Computed values

According to r²SCAN+rVV10, indium monotelluride (InTe) [R-3m] (at 600 kelvin) has a frequency below which heat is carried (50%) of 30 cm-1 and a frequency below which heat is carried (90%) of 58 cm-1.
According to r²SCAN, LaY(AsO4)2 [I-4] has a bulk modulus of 147 GPa.
At the r²SCAN level, β-silver carbonate shows an energy above hull of 28 meV/atom, a cohesive energy of 4.47 eV/atom and a density of 5.96 g/cm³. Measurements on Ag2CO3 (P21/m) find a density of 6.08 g/cm³ (298 K).
According to r²SCAN, Li4U3TiS8 [R-3m] has a computed band gap with spin-orbit coupling of 0.00 eV.